DFT results

formula; space group; theory; result
CsUTaS6; P312, No. 149; r2SCAN+rVV10; "unit cell volume 284.1 Å³; number of formula units Z 1; volume per atom 31.57 Å³"
beta-InSe; P63/mmc, No. 194; PET-OMat-S+D3(BJ) (machine-learned potential); "unit cell volume 236.2 Å³; number of atoms in the cell 8"
Ag2Zn3SiAs4; Pmma, No. 51; r2SCAN+rVV10; "cell volume V 1607 Å³; number of atoms in the cell 80"
ZnCd2Se3; P3m1, No. 156; Stillinger-Weber (force field); volume of the conventional unit cell (Z = 2) 310.7 Å³
LiNCO; R3m, No. 160; LDA; conventional cell volume (hexagonal axes, 12 atoms) 118.8 Å³
Ba3GeTe4; P4/mmm, No. 123; PBEsol; unit-cell volume (8 atoms) 307.9 Å³
Cs2Sr2SbP; P4mm, No. 99; r2SCAN+rVV10; "volume of the conventional unit cell 255.2 Å³; number of formula units Z 1"
PbSSe4; Pmn21, No. 31; rev-vdW-DF2; "conventional cell volume (12 atoms) 314.1 Å³; volume per atom 26.18 Å³"
In3AlN4; Cm, No. 8; GFN1-xTB (tight binding); "unit cell volume 257.3 Å³; number of atoms in the cell 16"
TaIrO4; P21/c, No. 14; MACE-MPA-0 (machine-learned potential); "cell volume V (Z = 2) 127.3 Å³; volume per atom 10.61 Å³"
Sc4TiN5; I4/mmm; r2SCAN+rVV10; unit cell volume (20 atoms) 217.6 Å³
C14 ZrAl2; P63/mmc; r2SCAN-L; conventional cell volume (Z = 4) 208.6 Å³
Rb5Fe2CrO6; I-42d, No. 122; PBE+U; volume of the unit cell (Z = 4) 1177 Å³
La3TeS2; P-3m1, No. 164; r2SCAN+SOC; unit cell volume (6 atoms) 169.4 Å³
Ag3Cu; P4/mmm, No. 123; EAM (force field); "volume of the unit cell 62.94 Å³; number of atoms in the cell 4"
LuTaSe4; P2/c, No. 13; HSE06; "unit-cell volume 293.9 Å³; number of atoms in the cell 12"